Crystal & Symmetry & System & Method & Result & experiment \\
\hline
YBiTe3 & P21/m & - & r2SCAN+rVV10 & distance to the next valence band 0.00 eV & - \\
GaMnIr$_2$ & No. 123 & - & PBEsol & volume 14 Å³/atom & - \\
Ga$_3$PSb$_2$ & No. 25 & - & PBEsol & lowest optical phonon at the zone centre (negative if imaginary) 44.80 cm⁻¹; mean lattice thermal conductivity at 300 K 13.21 W/(m K); mean lattice thermal conductivity at 300 K with a single isotope of each element 13.44 W/(m K) & - \\
W$_3$Ag & No. 71 & - & PBEsol & volume 16 Å³/atom & - \\
LaBeGe$_2$ & No. 63 & - & r2SCAN & absorption of a small sphere in water (400 to 700 nm) 14 μm²/μm³; absorption of a small sphere in water (700 to 1350 nm) 5.0 μm²/μm³ & - \\
Fe$_2$Al$_3$Si & No. 227 & (Al_Si + Si_Al) defect complex, charge: 0 & r2SCAN & energy to exchange two nearby atoms 0.98 eV & - \\
La$_2$PtAl$_3$ & No. 166 & - & LDA & density of states within about 0.2 eV of the Fermi level 0.567 states/eV per atom & - \\
uranium tetraboride & No. 127 & - & optB88-vdW & formation energy -0.5 eV/atom & formation enthalpy = -245.6 kJ/mol (tetragonal, 298 K) \\